Calculated properties

| compound | symmetry | system | functional | remark | result | experiment |
|---|---|---|---|---|---|---|
| Sr$_2$RuInO$_6$ | Fm$\bar{3}$m | keeping the Sr$_2$RuAlO$_6$ lattice | PBEsol+DMFT | - | largest lasting moment of a d shell in the paramagnet 2.301 μB; largest instantaneous moment of a d shell 2.626 μB | - |
| CuS(0001) [P6$_3$/mmc] deposited on CuTe(001) [Pmmn] | - | - | r2SCAN+rVV10 | - | shortest distance across 2.65 Å | - |
| SrSn2Se3 | Immm | (001) surface, ending in SnSe over SrSe | r2SCAN+rVV10 | - | surface energy 0.5 J/m2 | - |
| Na$_2$CeAcS$_4$ | P2/m | - | r2SCAN+rVV10 | - | computed band gap 0.9 eV | - |
| YCo$_3$O$_6$ | C2/m | point defect O$_{i}$ | r2SCAN with HSE06 band edges | further charges may be stable | emission width at 300 K (hole capture at charge -1) 0.38 eV | - |
| CdCu2O3 | Pmmn | - | MACE-MPA-0 (machine-learned potential) | - | volume 13 Å³/atom | - |
| PtIn$_2$(111) [Fm$\bar{3}$m] deposited on TlSbTe$_2$(0001) [R$\bar{3}$m] | - | - | r2SCAN+rVV10 | - | shortest distance across 2.82 Å; interface dipole 0.76 eV | - |
| alpha-aluminium oxide | R$\bar{3}$c | Hf$_{Al}$–N$_{O}$ pair | HSE06 | - | net spin moment (charge +2) 0 μB; net spin moment (charge +1) 1 μB; net spin moment (charge 0) 0 μB; net spin moment (charge -1) 1 μB; net spin moment (charge -2) 0 μB | - |
| MoNi$_7$ | Fm$\bar{3}$m | - | PBEsol+DMFT | - | largest lasting moment of a d shell in the paramagnet 0.416 μB; largest instantaneous moment of a d shell 1.795 μB; mass enhancement of the quasiparticles 1.804 | - |
| ordered LiTa$_{0.25}$Nb$_{0.75}$O$_3$ | R3 | - | r2SCAN | - | specific heat at 300 K 0.568 J/(g K) | - |
| Mg2ScNbO6 | R3 | electrons | r2SCAN with spin–orbit coupling | - | Seebeck coefficient at 900 K (doping 1e+18 per cm³) -882 μV/K; Seebeck coefficient at 900 K (doping 1e+19 per cm³) -683 μV/K; Seebeck coefficient at 900 K (doping 1e+20 per cm³) -485 μV/K; Seebeck coefficient at 900 K (doping 1e+21 per cm³) -287 μV/K | - |
| tetragonal DyPt2Si2 | P4/nmm | - | r2SCAN | - | states at the Fermi level per eV per atom of its element (Dy 5d) 0.63; states at the Fermi level per eV per atom of its element (Pt 5d) 0.33; states at the Fermi level per eV per atom of its element (Si 3p) 0.32 | - |
| Na2CoCl4 | Pnma | - | r2SCAN+U and HSE06 | - | electronic permittivity 2.47; ionic permittivity 2.08; refractive index 1.57; birefringence 0.034; reflectance below the gap 0.050; electronic polarisability 13.8 Å³ per formula unit | refractive index = 1.58 (at 589 nm, greatest principal value) |
| ZrTiCo | P2$_1$/m | - | r2SCAN | - | states at the Fermi level per eV per atom of its element (Zr 4d) 0.83; states at the Fermi level per eV per atom of its element (Ti 3d) 0.91; states at the Fermi level per eV per atom of its element (Co 3d) 0.43 | - |
| Sc$_2$Ni$_3$Ga | P6$_3$/mmc | - | r2SCAN | - | bulk modulus 142 GPa | - |
| Cr$_2$Co$_4$P$_3$ | P$\bar{6}$ | - | r2SCAN | - | formation energy -0.5 eV/atom | - |
| Ba$_2$NiSi$_3$ | P$\bar{6}$2m | - | r2SCAN | - | superconducting gap 0.022 meV; London penetration depth 85 nm; coherence length 2800 nm; Sommerfeld coefficient with phonon enhancement 8.4 mJ/(K² mol of formula units); states of both spins at Fermi level 0.43 per eV per atom; plasma energy 2.7 eV | - |
| Hg2Cd2ZnTe5 | I-4m2 | - | r2SCAN+rVV10 | - | density 6.63 g/cm³; energy above competing phases 11 meV/atom; cohesive energy 2.20 eV/atom | - |
| LaAsTe(101) [Pnma] deposited on MgO(100) [Fm$\bar{3}$m] | - | - | r2SCAN+rVV10 | - | work of separation 0.443 J/m²; shortest distance across 2.50 Å; interface dipole 1.01 eV | - |
| MoSi2-type Ti$_2$Pd(101) | I4/mmm | 8.8 Å thick layer | r2SCAN+SOC | doubtful: it includes the strain energy of another functional's geometry | surface energy 2.2 J/m2 | - |
| LiNi2P2 | I4/mmm | - | r2SCAN | - | field gradient's asymmetry (P) 0.00 | - |
| Cu2HgZrSe2Te2 | Fmm2 | -1% biaxial strain in the (100) plane | Hartree-Fock | - | volume 32 Å³/atom | - |
| SrCaTiO$_4$ | I4mm | - | r2SCAN | - | strongest Raman line 619 cm-1; strongest Raman line percent of area 69; strongest Raman line efficiency 170 ×10⁻⁹ per cm per sr; total Raman efficiency 250 ×10⁻⁹ per cm per sr; mean electronic permittivity 4.60 | - |
| ZrCo2In | Fm-3m | - | OFR2 | - | density of states within about 0.2 eV of the Fermi level 0.399 states/eV per atom; mean Fermi velocity 3.808 10⁵ m/s; spin polarisation near the Fermi level 73.10 %; largest spin moment on one atom 0.706 μB | - |
| DyHBr$_2$ | R3m | - | r2SCAN+rVV10 | - | distance to the next valence band 0.95 eV | - |
| ScRhZnGa | F-43m | - | r2SCAN | - | permittivity at 633 nm (ε1) 7.7; permittivity at 633 nm (ε2) 18 | - |
| ordered CuIn$_{0.5}$Ga$_{0.5}$S$_2$ | I$\bar{4}$ | point defect V$_{Cu}$, site at 0 0 0, multiplicity 2, Wyckoff letter a | HSE06 | - | transition level above valence band (0/-1) 0.08 eV; transition level below conduction band (0/-1) 1.59 eV | - |
| La4CN | P2/m | - | r2SCAN+rVV10 | - | volume 26 Å³/atom | - |
| KNaCrO$_4$ | P3m1 | - | r2SCAN | - | volume 15 Å³/atom | - |
| Cu2HgSnTe2Se2 | C2 | electrons | HSE06 with spin–orbit coupling | - | highest power factor over relaxation time (300 K) 3.1 ×10¹⁰ W/(m K² s); highest power factor over relaxation time (600 K) 11 ×10¹⁰ W/(m K² s); highest power factor over relaxation time (900 K) 21 ×10¹⁰ W/(m K² s) | - |
| K$_3$Na$_3$VI$_8$ | R$\bar{3}$m | - | r2SCAN with spin–orbit coupling | - | spin magnetisation 0.06 T | - |
| ordered Zr$_{0.5}$Ti$_{0.5}$Al$_3$ | P$\bar{6}$m2 | - | PET-OMat-S (machine-learned potential) | - | lowest optical phonon at the zone centre (negative if imaginary) 97.84 cm⁻¹ | - |